First-principles data

## Sr-Pt-Zn compound Sr₃Pt₇Zn₂ (space group No. 166)
DFT (r2SCAN) results
shear modulus: 55.9 GPa
Young's modulus: 147 GPa
Poisson ratio: 0.31
density: 12.8 g/cm³
hydrostatic bulk modulus: 132 GPa
universal anisotropy index: 0.18

## Sr₄SbP₂ (space group No. 122)
r²SCAN+rVV10 results
resistivity times mean free path along worst axis: 38.5 ×10⁻¹⁶ Ω m²

## NaCaMgAlS₄ (space group No. 7)
DFT (r2SCAN) results
remark: without LO-TO splitting
highest zone-center phonon: 464 cm-1

## Sc₃O₄F (space group No. 36), H in an interstitial position
r²SCAN, against HSE06's band edges results
defect's donor level, below the conduction-band bottom: 2.38 eV
defect's acceptor level, above the valence-band top: 4.16 eV
defect's deepest level, from the nearer band edge: 2.38 eV
formation energy of interstitial H⁺ at the valence-band top, from H2 gas: -2.52 eV

## NO₃Br (space group No. 19), holes in the valence band
r²SCAN + spin-orbit coupling results
highest power factor over relaxation time (300 K): 6.1 ×10¹⁰ W/(m K² s)
highest power factor over relaxation time (600 K): 18 ×10¹⁰ W/(m K² s)
highest power factor over relaxation time (900 K): 24 ×10¹⁰ W/(m K² s)

## AgBO₂ (space group No. 122)
hybrid DFT (HSE06) results
theoretical smallest direct gap: 3.332 eV

## ScMgRhIr (space group F-43m)
DFT (r2SCAN) results
unscreened plasma energy of free electrons: 6.65 eV
lowest plasmon: 12.44 eV
plasmonic quality −ε1/ε2 at 633 nm: 0.42
sunlight absorbed by an opaque piece: 36 %
daylight through a 10 nm film: 34 %
mean interband ε2 from 800 to 2500 nm: 21

## YCuSnSeS₂ (space group No. 63), conduction electrons
HSE06 + spin-orbit coupling results
Seebeck coefficient at 300 K (doping 1e+18 per cm³): -554 μV/K
Seebeck coefficient at 300 K (doping 1e+19 per cm³): -357 μV/K
Seebeck coefficient at 300 K (doping 1e+20 per cm³): -170 μV/K
Seebeck coefficient at 300 K (doping 1e+21 per cm³): -32 μV/K

## MgZn2S3 (space group Imm2)
r²SCAN+rVV10 results
theoretical least direct gap: 3.09 eV

## Ca-Pd-Ga compound CaPdGa₄ (space group No. 51)
DFT (r2SCAN) results
interband ε2 (3 eV): 14
interband ε2 (5 eV): 6.1

## Al₂VO₅ (aluminum vanadium oxide) (space group No. 63), start: HSE06
G₀W₀@HSE06 results
band gap by G0W0 from HSE06: 2.87 eV
least direct gap within one spin by G0W0 from HSE06: 2.87 eV
splitting of the conduction edge between the spins by G0W0 from HSE06: 0.67 eV
splitting of the valence edge between the spins by G0W0 from HSE06: 1.92 eV

## AuScS₂ (gold scandium sulfide) (space group No. 166)
DFT (r2SCAN) results
remark: doubtful
electron effective mass: 0.42 m_e

## NaTlPb₂Cl₆ (sodium thallium lead chloride) (space group No. 146)
hybrid DFT (HSE06) results
theoretical band gap: 4.17 eV

## NbPd6Zn (space group P4/mmm)
DFT (r2SCAN) results
shear modulus: 74.2 GPa
Young's modulus: 197 GPa
Poisson ratio: 0.33
density: 11.1 g/cm³
hydrostatic bulk modulus: 187 GPa
universal anisotropy index: 0.76

## Co₃FeS₄ (cobalt iron sulfide) (space group No. 215)
r²SCAN + spin-orbit coupling results
orbital moments (spins along a, Co): 0.082 μB
orbital moments (spins along a, Fe): 0.022 μB

## Na3MnF6 (space group P21/c)
r²SCAN+U shifted to the HSE06 gap results
refractive index at 589 nm (at 57° from c): 1.39
refractive index at 589 nm (along b): 1.45
refractive index at 589 nm (at 24° from a): 1.46

## LaAlZrO₅ (lanthanum aluminum zirconium oxide) (space group No. 2)
DFT (r2SCAN) results
magnetic moment: 0.00 μB/atom

## Cu-Au-Ga compound Cu₆Au₂Ga (space group No. 12)
DFT (r2SCAN) results
nearest neighbours (Cu–Cu): 2.40 Å
nearest neighbours (Cu–Ga): 2.49 Å
nearest neighbours (Au–Ga): 2.63 Å

## BiSnSbO₆ (space group No. 163), W substitutional on Sb
hybrid DFT (HSE06) results
remark: further charges may be stable
transition level above valence band (+1/0): 2.52 eV
transition level below conduction band (+1/0): 0.92 eV
transition level above valence band (0/-1): 3.18 eV
transition level below conduction band (0/-1): 0.26 eV

## SrYAgCl6 (space group P-31c)
r²SCAN+rVV10 results
mean Bader basin volume (Ag): 19.3 Å³
mean Bader basin volume (Sr): 19.1 Å³
mean Bader basin volume (Y): 13.9 Å³
mean Bader basin volume (Cl): 33.1 Å³

## Ti-Ta-W-Rh compound TiTaWRh (space group No. 216)
DFT (r2SCAN) results
mean Bader basin volume (Ti): 9.5 Å³
mean Bader basin volume (Ta): 14.3 Å³
mean Bader basin volume (W): 20.0 Å³
mean Bader basin volume (Rh): 19.1 Å³

## TiN(100)/K₃Sb(10-11) interface
r²SCAN+rVV10 results
remark: this method failed a lab check: work of separation
work of separation: 0.390 J/m²

## D019 Mn₃Ge
DFT (r2SCAN) results
lattice constant a: 5.456 Å
lattice constant c: 4.384 Å
experiment: a = 5.36, c = 4.32 Å (hexagonal DO19)

## CSe₂ (space group No. 60), under 2 GPa
HSE06+D3 results
theoretical band gap: 2.33 eV